First-principles data

| formula | symmetry | system | method | remark | result |
|---|---|---|---|---|---|
| hafnium tungstate | P-3m1 | valence-band holes | HSE06 + spin-orbit coupling | - | peak relaxation-time-normalized power factor at room temperature 24 ×10¹⁰ W/(m K² s); peak relaxation-time-normalized power factor at 600 K 30 ×10¹⁰ W/(m K² s); peak relaxation-time-normalized power factor at 900 K 32 ×10¹⁰ W/(m K² s) |
| In2SnTe | I-42d | - | GGA-PBEsol | - | formation energy per atom -0.10 eV per atom |
| KSnAs | P-3m1 | - | r2SCAN+rVV10 | - | compression modulus 31 GPa |
| HgIr2O6 | C2/m | - | r2SCAN meta-GGA | - | distance to the convex hull 92 meV atom⁻¹; cohesive energy 4.19 eV per atom; density 9.87 g/cm^3; SOC-corrected formation energy -0.678 eV per atom |
| alpha-calcium difluoride | - | Ca-site La paired with a H interstitial defect (La_Ca–H_i) | PBE0 | La_Ca–H_i(+2) is lower with its parts further apart | binding energy E_b for (La_Ca-H_i)^2+ formed from La_Ca^1+ + H_i^1+ (positive if bound) -1.26 eV |
| Co2VO6 | P-31m | double counting: following, bands: pbesol, kelvin: 600 | PBEsol+DMFT at 600 K, paramagnetic | with its metals' d counts shifted unequally | mass renormalisation factor within DMFT 1.45; Sommerfeld constant per formula unit calculated within DMFT 41.8 mJ/(mol K²) |
| PtSnSi | R-3m | - | r2SCAN meta-GGA | - | ħω_p 7.1 eV; v_F,rms 1.05 ×10⁶ m/s; Fermi-level density of states g(E_F) summed over spin 0.35 per eV per atom; λ_e-ph 0.70; transport electron-phonon coupling constant 0.72; λ_tr-weighted median phonon energy 8.1 meV |
| Y3Cu2Ga3 | Cmcm | - | r2SCAN meta-GGA | - | EFG tensor eigenvalue V_zz for Cu 3.24 ×10²¹ V/m²; electric field gradient asymmetry η at the copper nucleus 0.16; unsigned quadrupole coupling constant (QCC) of Cu 17.2 MHz; maximum copper nuclear quadrupole resonance (NQR) frequency 8.66 MHz |
| Sr2MgHfS5 | Cmc2_1 | - | r2SCAN shifted to the HSE06 gap | - | refractive index in the long-wavelength limit 2.33; high-frequency dielectric constant 5.41; 589 nm refractive index 2.47; long-wavelength birefringence 0.114; Δn(589 nm) 0.158; absorption threshold for vertical transitions at α = 1 μm⁻¹ 2.63 eV |
| C14H14Mn2NO8P | P-1 | - | r2SCAN+rVV10 | - | average QTAIM charge of N -1.50 e; average QTAIM charge of H 0.03 e; average QTAIM charge of Mn 0.88 e; average QTAIM charge of C 0.59 e; average QTAIM charge of P 0.77 e; average QTAIM charge of O -1.20 e |
| CdSnPAs | I2_12_12_1 | - | N12 | - | frequency of the lowest Γ-point optical mode (negative values denote imaginary frequencies) 53.21 cm-1 |
| SrHf4Se8 | R-3m | - | r2SCAN+rVV10 | - | real part of the dielectric function at 633 nm 8.3; imaginary dielectric function ε_2(633 nm) 0.35 |
| Na2YAgBr6 | R3 | - | MACE-MPA-0 (machine-learned potential) | - | average volume per atom 33.7 A^3/atom |
| 4Ha-tantalum(IV) selenide | - | Se-site As (As_Se) (site 3 of 4), site fraction 1/24 | r2SCAN+D3(BJ) | - | lattice constant a 3.450 angstrom; c-axis length 25.46 angstrom; ⟨d_NN⟩ (dopant site, 3-fold coordination) 2.554 angstrom; ΔV/V (per-atom volumes) -0.532 % |
| TeO2 | C2/c | O vacancy | r2SCAN+rVV10 with HSE06 band edges | - | free-to-bound emission linewidth at room temperature (electron capture in charge state +2) 0.58 eV |
| Zr2RhB6 | Pbam | - | r2SCAN meta-GGA | - | ρ × λ (worst axis) 38.1 ×10⁻¹⁶ Ω m² |
| K2TlRhCl8 | P2/m | - | r2SCAN+rVV10 | - | average volume per atom 27.3 A^3/atom |
| elemental silicon | - | Se on a lattice site paired with Sn on a lattice site (Se_Si–Sn_Si) | r2SCAN meta-GGA | - | trap level E_t − E_v (2+/1+) 0.29 eV; trap level E_t − E_v (1+/0) 0.63 eV |
| ordered Sr0.25Ca0.75Zn2 | P3m1 | - | r2SCAN meta-GGA | - | CIE L* 86; CIELAB a* 0.00; CIE 1976 b* coordinate 0.00; C*_ab 1 |
| C28H40Cl4N2Nb | P1 | - | HSE06 hybrid DFT | - | highest Nb on-site moment magnitude within atom-centered spheres 0.31 μ_B |
| Ag2AuGa | Pnma | - | r2SCAN meta-GGA | - | EFG tensor eigenvalue V_zz for Ag -3.68 ×10²¹ V/m²; electric field gradient asymmetry η at the silver nucleus 0.72; EFG tensor eigenvalue V_zz for Ga -8.34 ×10²¹ V/m²; electric field gradient asymmetry η at the gallium nucleus 0.78; unsigned quadrupole coupling constant (QCC) of Ga 34.5 MHz; maximum gallium nuclear quadrupole resonance (NQR) frequency 18.9 MHz |
| TiZrCrMo3 | R3m | - | GGA-PBEsol | - | average volume per atom 16.3 A^3/atom |
| La2YScO6 | P21/c | holes | HSE06 + spin-orbit coupling | - | peak relaxation-time-normalized power factor at room temperature 16 ×10¹⁰ W/(m K² s); peak relaxation-time-normalized power factor at 600 K 22 ×10¹⁰ W/(m K² s); peak relaxation-time-normalized power factor at 900 K 23 ×10¹⁰ W/(m K² s) |
| half-Heusler TiFeSb | - | temperature: 1600 | PET-OMat | - | max(α_a, α_b, α_c) − min(α_a, α_b, α_c) for 300–1600 K (MD, universal ML potential) 0.0 ×10⁻⁶ K⁻¹ |
| Sr2Rh3 | Cmce | - | r2SCAN meta-GGA | metallic, and in good metals electrons carry most of the heat | B/G ratio 2.76; longitudinal sound velocity 3.99 km s⁻¹; transverse speed of sound 1.97 km s⁻¹; Debye sound velocity v_D 2.22 km s⁻¹; Debye temperature 234 K; minimum lattice contribution to the thermal conductivity 0.56 W m⁻¹ K⁻¹ |
| Rb2SeF6 | P-3m1 | - | r2SCAN shifted to the HSE06 gap | - | refractive index in the long-wavelength limit 1.63; high-frequency dielectric constant 2.66; 589 nm refractive index 1.66; long-wavelength birefringence 0.021; Δn(589 nm) 0.020; Abbe number (ν_d) 35 |
| MoNAs | C2/m | - | GGA-PBEsol | - | average volume per atom 13.5 A^3/atom |
| PdZrTe3 | P2_1/m | - | r2SCAN+rVV10 | - | n(Te 5p) per atom summed over filled states 4.2; E_F-referenced center of mass of the occupied Te 5p partial DOS -2.72 eV |
| CrFeP | Pnma | - | r2SCAN meta-GGA | - | compression modulus 183 GPa |
| La2Y3Ge4 | P2_1/c | - | r2SCAN meta-GGA | - | formation energy per atom -1.01 eV per atom |
| Rb2MnI2Br4 | I4/mmm | - | HSE06 hybrid DFT | - | calculated spin-resolved band gap (one channel) 3.37 eV |
| CsYGeBr6 | P312 | - | r2SCAN + spin-orbit coupling | - | spin-orbit-induced spin splitting in the valence band 76 meV; CB spin splitting 71 meV |